[r2SCAN] (110) tetragonal In2GeS surface (space group I-42d, #122): surface energy per unit area = 0.50 J/m2